DFT results

Crystal; Symmetry; Functional; Result
Ho3(SeO3)4F; P63mc; r2SCAN; "Bader volume averaged over Ho sites 12.4 Å3; Bader volume averaged over Se sites 18.2 Å3; Bader volume averaged over O sites 14.2 Å3; Bader volume averaged over F sites 12.1 Å3"
Fe1 P1 Ti2; P2_1/m; r2SCAN; "Bader volume averaged over Ti sites 10.4 Å3; Bader volume averaged over Fe sites 16.5 Å3; Bader volume averaged over P sites 19.3 Å3"
As3 Ca2 Mn1 Rh4; P-4m2; r2SCAN; "Bader volume averaged over Ca sites 13.1 Å3; Bader volume averaged over Mn sites 12.7 Å3; Bader volume averaged over Rh sites 20.0 Å3; Bader volume averaged over As sites 19.0 Å3"
Cu6TiTaS8; P-4m2; r2SCAN; "Bader volume averaged over Cu sites 14.2 Å3; Bader volume averaged over Ti sites 9.1 Å3; Bader volume averaged over Ta sites 12.9 Å3; Bader volume averaged over S sites 27.8 Å3"
H1 O5 P1 Pt1; P-1; r2SCAN; "Bader volume averaged over Pt sites 12.3 Å3; Bader volume averaged over H sites 1.5 Å3; Bader volume averaged over P sites 2.8 Å3; Bader volume averaged over O sites 13.5 Å3"
Cu1 F6 Ga1 Sr1; C2; r2SCAN; "Bader volume averaged over Sr sites 18.0 Å3; Bader volume averaged over Cu sites 13.9 Å3; Bader volume averaged over Ga sites 6.4 Å3; Bader volume averaged over F sites 15.1 Å3"
Fe2 Pt8 V1; C2/m; r2SCAN; "Bader volume averaged over V sites 9.1 Å3; Bader volume averaged over Fe sites 9.7 Å3; Bader volume averaged over Pt sites 16.6 Å3"
Cu3 Pd4 Zn1; I4/mmm; r2SCAN; "Bader volume averaged over Pd sites 15.8 Å3; Bader volume averaged over Cu sites 11.0 Å3; Bader volume averaged over Zn sites 10.7 Å3"
Ir2 Nb1 Si1; Cmcm; r2SCAN; "Bader volume averaged over Ir sites 18.9 Å3; Bader volume averaged over Nb sites 12.7 Å3; Bader volume averaged over Si sites 8.6 Å3"
Ga3 La6 Zn1; P2_1/m; r2SCAN; "Bader volume averaged over La sites 26.9 Å3; Bader volume averaged over Zn sites 30.2 Å3; Bader volume averaged over Ga sites 30.7 Å3"
Ni1 Si3 Th1; Cmmm; r2SCAN; "Bader volume averaged over Th sites 21.1 Å3; Bader volume averaged over Ni sites 14.1 Å3; Bader volume averaged over Si sites 17.2 Å3"
alpha-Cu(H2PO2)2; -; r2SCAN+rVV10; "Bader volume averaged over Cu sites 9.7 Å3; Bader volume averaged over H sites 9.0 Å3; Bader volume averaged over P sites 4.7 Å3; Bader volume averaged over O sites 14.4 Å3"
Nb1 O2; P-1; r2SCAN; "Bader volume averaged over Nb sites 10.4 Å3; Bader volume averaged over O sites 13.9 Å3"
Cu4 Nb1 Ti1; Immm; r2SCAN; "Bader volume averaged over Ti sites 10.2 Å3; Bader volume averaged over Nb sites 14.6 Å3; Bader volume averaged over Cu sites 13.7 Å3"
Ag3 B1 S3; C2/c; r2SCAN; "Bader volume averaged over Ag sites 19.8 Å3; Bader volume averaged over B sites 4.2 Å3; Bader volume averaged over S sites 24.2 Å3"
Hf1 O1 Zr1; P2_1/c; r2SCAN; "Bader volume averaged over Hf sites 19.0 Å3; Bader volume averaged over Zr sites 17.4 Å3; Bader volume averaged over O sites 10.3 Å3"